Within DFT-r2SCAN, MoFe3Al8 in P4/mmm is found to have a cell volume (Z = 1) of 160.4 Å³. LiLuOSe in P4/nmm was studied in DFT-r2SCAN, where its conventional cell volume equals 129.6 Å³ and its number of formula units Z equals 2. IrLaGe₃ in I4mm was studied in DFT-r2SCAN, where its unit cell volume (10 atoms) equals 200.0 Å³ and its volume per atom equals 20.00 Å³. Within DFT-r2SCAN, Mg2Ga2Al in Fdd2 is found to have a cell volume V (40 atoms) of 760.4 Å³. AuAg₂Pd₉ in P3̄m1 was studied in PET-OMat-S (machine-learned potential), where its conventional cell volume equals 190.5 Å³, its number of atoms in the cell equals 12 and its volume per atom equals 15.88 Å³. NaAuTe2 in P4/mbm was studied in HSEsol, where its unit-cell volume equals 236.3 Å³ and its number of atoms in the cell equals 8. Within PET-MAD-S 1.6 (machine-learned potential), Cs4AuIBrCl in P2/m is found to have a conventional cell volume of 391.4 Å³ and a number of atoms in the cell of 8. Rb₄H₄TeSSe₂ in Cm was studied in optPBE-vdW, where its unit cell volume equals 729.3 Å³, its number of atoms in the cell equals 24 and its volume per atom equals 30.39 Å³. α-GaAsO₄ was studied in r2SCAN+D4, where its unit cell volume (18 atoms) equals 241.4 Å³. Within optPBE-vdW, ZrGeO4 in Cm is found to have a unit cell volume (Z = 4) of 322.3 Å³. Hg2Zn2Se3Te in C2 was studied in MACE-MPA-0 (machine-learned potential), where its unit-cell volume (16 atoms) equals 456.0 Å³ and its volume per atom equals 28.50 Å³. Within PET-OMat-S (machine-learned potential), WC in Fm3̄m is found to have a volume of the conventional unit cell (Z = 4) of 84.18 Å³. Within r2SCAN+U+rVV10, VLi₂NaBr₆ in R3 is found to have a cell volume (hexagonal axes) of 734.1 Å³ and a number of formula units Z of 3. BaCaGa2 in Cmcm was studied in DFT-r2SCAN, where its cell volume equals 554.9 Å³ and its number of formula units Z equals 4. Al₂RhNi in Fm3̄m was studied in GAM, where its volume of the conventional unit cell (16 atoms) equals 206.9 Å³ and its volume per atom equals 12.93 Å³. Ca2InNbO6 in P21/c was studied in DFT (LDA), where its cell volume equals 239.8 Å³ and its number of formula units Z equals 2. Within DFT-r2SCAN, Ga₂InPt in Cmcm is found to have a unit cell volume (16 atoms) of 288.8 Å³. Ca3Al3Sn2VO14 in P321 was studied in DFT-PBEsol, where its volume of the unit cell equals 283.3 Å³, its number of atoms in the cell equals 23 and its volume per atom equals 12.32 Å³. Within DFT-r2SCAN, Na3PdC2 in P-31m is found to have a volume of the conventional unit cell (12 atoms) of 262.3 Å³. Within DFT-r2SCAN, SnNi₂La₂SiAs₂ in P4mm is found to have a volume of the conventional unit cell of 173.5 Å³, a number of formula units Z of 1 and a volume per atom of 21.69 Å³. Within r2SCAN+rVV10+SOC, ZrSn3S7Se in P3m1 is found to have a volume of the conventional unit cell (12 atoms) of 280.6 Å³. Within OFR2, Ti₂Si in P6₃/mmc is found to have a volume of the unit cell of 88.75 Å³ and a number of formula units Z of 2. Mg2GeSnN4 in Pc was studied in DFT-PBEsol, where its volume of the conventional unit cell equals 205.4 Å³, its number of formula units Z equals 2 and its volume per atom equals 12.84 Å³. Y2Pd6In in P-3m1 was studied in DFT-HSE06, where its unit-cell volume (Z = 1) equals 169.7 Å³. ZnBeCd₂S₂Se₂ in Pm was studied in DFT-PBEsol, where its cell volume equals 175.2 Å³ and its number of formula units Z equals 1. Within PET-MAD-S 1.6 (machine-learned potential), Pb₂AuZr in P4/nmm is found to have a unit cell volume of 189.3 Å³, a number of atoms in the cell of 8 and a volume per atom of 23.67 Å³. NaGaSeTe in I212121 was studied in DFT-PBEsol, where its cell volume (16 atoms) equals 466.1 Å³. Ru₄ZrMg in F4̄3m was studied in DFT (LDA), where its unit cell volume (Z = 4) equals 368.1 Å³. Fe₇Mn in Cmmm was studied in SevenNet-l3i5 (machine-learned potential), where its volume of the unit cell equals 180.9 Å³, its number of atoms in the cell equals 16 and its volume per atom equals 11.31 Å³. Within DFT-r2SCAN, VTi₂N₃ in Immm is found to have a volume of the unit cell of 112.1 Å³ and a number of formula units Z of 2. Tl₂Te₃O₇ in P1̄ was studied in DFT-r2SCAN, where its volume of the conventional unit cell (Z = 2) equals 443.3 Å³. ordered BaGe₁.₅Si₀.₅ in P6̄m2 was studied in PET-OMAD-S (machine-learned potential), where its unit cell volume (6 atoms) equals 160.9 Å³.